At the PBEsol level, cubic Cr$_{4}$AgZnTe$_{8}$ (F-43m) shows an E$_{f}$ of -0.17 eV per atom.
At the r2SCAN level, the 99Ru Mössbauer parameters of rhombohedral CaRuIr$_{2}$Ga$_{4}$ (R-3m) shows a ruthenium isomer shift referenced to metallic ruthenium of -0.71 mm/s, a Ru quadrupole coupling constant of -0.20 mm/s, a ruthenium electric field gradient (V$_{zz}$) of -2.55 ×10²¹ V/m² and a Ru-site field-gradient asymmetry parameter of 0.00.
According to r2SCAN, tetragonal ScCoIn$_{5}$ (P4/mmm) has a Co quadrupolar coupling magnitude of 6.30 MHz and a position of the highest-frequency peak in the cobalt NQR spectrum of 1.35 MHz.
At the r2SCAN+rVV10 level, TiSb2 (I4/mcm) shows a magnetization M of 0.00 μB/atom.
According to a learned potential, amorphous Si20Ge8Te72 has a specific mass of 4.692 g/cm^3, an atomic number density of 27.355 atoms/nm³ and a mean coordination number (MCN) of 2.615.
At the r2SCAN level, monoclinic CuInW$_{2}$O$_{8}$ (C2/c) shows an energy above the ground-state hull of 0.0 meV/atom, an atomization energy per atom of 5.75 eV per atom, a volumetric mass density of 8.06 g/cm^3 and a spin-orbit-corrected formation energy per atom of -1.990 eV per atom.
At the r2SCAN+U level, tetragonal Ca$_{2}$YbCu$_{2}$O$_{4}$Cl$_{2}$ (I4/mmm) shows a Cu quadrupolar coupling magnitude of 15.6 MHz, a position of the highest-frequency peak in the copper NQR spectrum of 7.79 MHz, an oxygen electric field gradient (V$_{zz}$) of 7.25 ×10²¹ V/m², an O-site field-gradient asymmetry parameter of 0.16, an O quadrupolar coupling magnitude of 4.49 MHz and a position of the highest-frequency peak in the oxygen NQR spectrum of 1.34 MHz.
At the r2SCAN level, V4Fe5Zn (P4/mmm) shows a D(E$_{F}$) of 0.84 per eV per atom.
At the r2SCAN level, tetragonal ordered Sr$_{0.5}$Ca$_{0.5}$F$_{2}$ (I4$_{1}$/amd) (absolute temperature 300 K) shows a Λ$_{median}$ of heat-carrying phonons of 19 nm, a thermal-conductivity-weighted median phonon group velocity of 2.9 km s⁻¹ and a median relaxation time of heat-carrying phonons of 5.5 ps.
At the r2SCAN level, monoclinic Na$_{2}$MoO$_{2}$F$_{4}$ (P2$_{1}$/c) shows a hole eff. mass (10° from a) of 8.6 m_e, a b-axis hole mass m$_{h}$,b of 12 m_e and a hole eff. mass (10° from ab-plane normal) of 21 m_e.
At the r2SCAN+rVV10 level, As2 Cs3 K1 Rb2 (#156) shows an energy above the ground-state hull of 21 meV/atom, an atomization energy per atom of 1.82 eV per atom and a volumetric mass density of 3.62 g/cm^3.
According to r2SCAN+rVV10, CaTe (100) on a BeO (11-20) substrate has a work of interfacial separation of 0.379 J/m², a minimum interfacial distance of 2.76 Å and an interface dipole of 0.276 eV.
At the r2SCAN+rVV10 with HSE06 band edges level, the V$_\text{Cd}$ defect in tetragonal ordered Mg$_{0.5}$Cd$_{0.25}$Zn$_{0.25}$Se (I-42m) shows a charge-state transition level (1−/2−) referenced to the VBM of 1.63 eV and a charge-state transition level (1−/2−) under the CBM of 1.09 eV.
Measurements on MgPo (NiAs type, P63/mmc) find a density of 6.7 g/cm³ (calculated from lattice parameters). According to r2SCAN, MgPo (F-43m) has a volumetric mass density of 5.25 g/cm^3, a decomposition energy ΔE$_{d}$ (compound minus competing phases) of -402 meV/atom and an atomization energy per atom of 2.72 eV per atom.
At the r2SCAN+rVV10 level, a (3 1 1)-oriented surface of cubic HgCo$_{2}$S$_{4}$ (Fd-3m) (spin-unpolarized) shows a workfunction of 5.11 eV.
At the HSE06 level, cubic perovskite barium zirconate (biaxial ε$_{∥}$ = -1%, (110) plane) shows an electron effective mass m* of 0.49 m_e.
At the LDA (VWN) level, BaTiAs2 (P63/mmc) (+3.6% biaxial strain in the (0001) plane, other dimensions held) shows a DOS near E$_{F}$ (about ±0.2 eV) of 0.362 states/eV per atom.
At the HSE06 + spin-orbit coupling level, p-type carriers in monoclinic ordered Hf$_{0.5}$Ti$_{0.5}$S$_{2}$ (C2/m) shows a 300 K Seebeck coefficient when doped to 1e+18 carriers per cubic centimeter of 559 uV/K, a 300 K Seebeck coefficient when doped to 1e+19 carriers per cubic centimeter of 363 uV/K, a 300 K Seebeck coefficient when doped to 1e+20 carriers per cubic centimeter of 181 uV/K and a 300 K Seebeck coefficient when doped to 1e+21 carriers per cubic centimeter of 52 uV/K.
According to r2SCAN+rVV10 with HSE06 band edges, RbSmSe$_{2}$ (0001)/SrF$_{2}$ (111) (remark: 4f levels left out) has a valence-band offset (RbSmSe$_{2}$ minus SrF$_{2}$) of 7.52 eV and a conduction-band offset (RbSmSe$_{2}$ minus SrF$_{2}$) of 0.96 eV.
According to r2SCAN, hexagonal SrPtAs (P6$_{3}$/mmc) has a ρ(300 K) of 48.0 uOhm cm.
According to r2SCAN, DyAl2 (Fd-3m) has an ε′(633 nm) of 4.4 and an ε″(633 nm) of 38.
According to r2SCAN, Zr3NiSi3 (C2/m) has a volume per atom of 16.5 Å³ per atom.
At the r2SCAN+U level, triclinic NaCaFe$_{2}$Si$_{4}$O$_{12}$ (P1) shows a sodium electric field gradient (V$_{zz}$) of 1.12 ×10²¹ V/m², a Na-site field-gradient asymmetry parameter of 0.46, a Na quadrupolar coupling magnitude of 2.82 MHz, a position of the highest-frequency peak in the sodium NQR spectrum of 1.46 MHz, a calcium electric field gradient (V$_{zz}$) of 4.54 ×10²¹ V/m² and a Ca-site field-gradient asymmetry parameter of 0.58.
At the r2SCAN + spin-orbit coupling level, tetragonal MoFeNiPt (I-4m2) shows an orbital moment of Fe for c-axis magnetisation of 0.060 Bohr magnetons and an orbital moment of Pt for c-axis magnetisation of 0.027 Bohr magnetons.
At the HSE06 level, orthorhombic Na$_{2}$LiInSb$_{2}$ (Ibam) shows a calculated VBM–CBM gap of 0.45 eV.
At the r2SCAN level, Na4ZrMo4O16 (I41/a) shows a band gap E$_{g}$ neglecting spin-orbit coupling (r2SCAN) of 4.04 eV.
According to r2SCAN, a (0001)-oriented surface of trigonal Al$_{5}$BO$_{5}$ (P3) (remark: may be polar) has a surface energy per unit area of 1.66 J/m².
According to r2SCAN, Cu2HgSiS4 (I-42m) has a lowest zone-center optical phonon frequency (negative if imaginary) of 44.79 cm-1, an isotropic average of the lattice thermal conductivity tensor at 300 K of 1.871 W/mK, a lattice thermal conductivity perpendicular to the c axis at 300 K of 2.180 W/mK and a directionally averaged lattice thermal conductivity at 300 K without isotope scattering of 1.880 W/mK.
According to r2SCAN, tetragonal InGe$_{2}$NbO$_{8}$ (I-4m2) (remark: signs depend on the cell's orientation) has a second-order NLO tensor element d$_{31}$ of 2.65 pm/V.
At the HSE06 level, the H$_\text{i}$ defect in rhombohedral AcScF$_{6}$ (R-3) shows a charge-state transition level (1+/1−) referenced to the VBM of 6.37 eV and a charge-state transition level (1+/1−) under the CBM of 2.67 eV.
At the r2SCAN level, hexagonal Dy$_{3}$CuSnS$_{7}$ (P6$_{3}$) shows an electron effective mass m* of 0.75 m_e.
According to r2SCAN, monoclinic Mg$_{3}$Mn$_{4}$S$_{8}$ (C2/m) has an E$_{f}$ of -1.24 eV per atom.